glassy O-Zr (33.3 at.% Zr, balance O), C-on-O substitution (CO), site-averaged by HSE (remark: this method missed its lab check; a learned potential made the glass) → vertical defect level above E$_{v}$, charge state +2 to +1 4.52 eV, vertical (Franck–Condon) +2 → +1 transition level below the CBM 0.64 eV, vertical defect level above E$_{v}$, charge state +1 to +2 1.66 eV, vertical (Franck–Condon) +1 → +2 transition level below the CBM 3.55 eV, vertical defect level above E$_{v}$, charge state +1 to 0 4.28 eV, vertical (Franck–Condon) +1 → 0 transition level below the CBM 0.93 eV
ZnTi$_{2}$(PO$_{4}$)$_{3}$ (R$\bar{3}$c, #167) by r2SCAN+U → shear modulus 57.9 GPa, Young's modulus (Y) 153 GPa, Poisson's ratio 0.32, density ρ 3.38 g/cm³, K 143 GPa, elastic anisotropy index Aᵁ 0.21
AuAsSe$_{4}$ (P$\bar{1}$, #2) by r2SCAN+rVV10 shifted to the HSE06 gap → calculated blueshift of the absorption onset from the bandgap 0.25 eV, direct optical absorption onset E$_{onset}$ at 10 μm⁻¹ 2.04 eV, direct absorption coefficient at 589 nm 12 per μm, theoretical maximum power conversion efficiency of a 0.5 μm thick solar cell from direct absorption 22.8 %
LaCe(AsO$_{4}$)$_{2}$ (I$\bar{4}$m2, #119) by r2SCAN+U → electron density-of-states effective mass 16 m0, N$_{c}$ at room temperature 1.5e+21 cm⁻³, separation between the lowest conduction band and the next one of the same spin 0.02 eV, energy distance to the bottom of the conduction band of opposite spin 0.03 eV, density-of-states mass m$_{d}$* for holes 24 m0, effective density of states in the valence band at room temperature 3e+21 cm⁻³